Computed values

formula  symmetry  system  method  remark  result  observed
monoclinic LiAg3O4  P2/m, #10  -  r²SCAN  -  density 6.72 g/cm³; energy above competing phases 56 meV/atom; cohesive energy 3.16 eV/atom; states at Fermi level 0.33 per eV per atom  -
monoclinic Na2HgZrSe4  P2/m, #10  -  HSE  -  computed least direct gap 0.97 eV; computed band gap with spin-orbit coupling 0.87 eV; computed least direct gap with spin-orbit coupling 0.96 eV  -
monoclinic Ba5SrAg3  C2/m, #12  -  r²SCAN  -  resistivity times mean free path along worst axis 41.4 ×10⁻¹⁶ Ω m²  -
IrSi/Ga2AsP(001) Schottky contact  -  -  r2SCAN with HSE06 band edges  this method failed a lab check: a barrier's change between two contacts on one III–V crystal; this method failed a lab check: a barrier's change between two nitrides or other such compounds on Si or Ge  electron barrier 1.19 eV; hole barrier 0.62 eV  -
CsLiZnF6  P312  -  PBEsol+U  -  density of states within about 0.2 eV of the Fermi level 1.868 states/eV per atom  -
hexagonal Si3N4(10-10)/rhombohedral SnSb2Te4(0001)  -  -  r2SCAN+rVV10 with HSE06 band edges  -  valence offset (film less substrate) -1.88 eV; conduction offset (film less substrate) 3.70 eV  -
Ni5Zn4  I4/mmm  -  r²SCAN  -  resistivity times mean free path along worst axis 14.3 ×10⁻¹⁶ Ω m²; spin polarisation of current 4 %  -
monoclinic HgIBr3  C2/m, #12  -  r2SCAN+rVV10  -  formation energy -0.3 eV/atom  -
spinel manganese orthotitanate  Fd-3m, #227  -  r2SCAN+U  -  formation energy -2.6 eV/atom  Mn2TiO4 (tetragonal, P4122): formation enthalpy -1750 kJ/mol (298 K)
tetragonal BaSe3(100)/rhombohedral Fe2O3(0001)  -  -  r2SCAN+rVV10 with HSE06 band edges  -  valence offset (film less substrate) 1.99 eV; conduction offset (film less substrate) 0.40 eV  -
tetragonal nickel dioxide  P4_2/mnm, #136  double counting: following, bands: r2scan, kelvin: 600  r2SCAN+DMFT at 600 K with no U on the anions, paramagnetic  -  paramagnet's gap by DMFT 0.0 eV; mass enhancement by DMFT 1.09; electronic heat capacity coefficient γ by DMFT, per formula unit 6.6 mJ/(mol K²); paramagnet's largest lasting local moment along one axis by DMFT 0.08 μB; largest instantaneous local moment along one axis by DMFT 1.20 μB  -
matlockite-type calcium fluorobromide  -  -  r2SCAN+rVV10  -  computed least direct gap 5.74 eV  -
Hf5B6  Cmmm  -  r²SCAN  -  resistivity at 300 K 20 μΩ cm  -
monoclinic ordered Sr0.5Ca0.5N  C2/m, #12  at 300 K  r²SCAN  -  lattice thermal conductivity within one 100 nm grain (a) 2.5 W/(m K); lattice thermal conductivity within one 100 nm grain (b) 5.4 W/(m K); lattice thermal conductivity within one 100 nm grain (c) 3.2 W/(m K)  -
L10 PtZn  P4/mmm, #123  -  r²SCAN  -  formation energy -0.6 eV/atom  -
(110) monoclinic Cu2HgSnTe2Se2 surface  C2, #5  Se-terminated, with Cu, Se and Sn beneath  r2SCAN+rVV10  -  work function 5.7 eV  -